DFT-r2SCAN gives Pd5GaP in P4/mmm a spectral width of the hyperbolic regime of 0.00 eV and an average interband dielectric loss factor ε″ over the 800–2500 nm band of 39. DFT-r2SCAN predicts that Y6Pd5Zn in Cmmm has a spectral width of the hyperbolic regime of 0.00 eV and an average interband dielectric loss factor ε″ over the 800–2500 nm band of 19.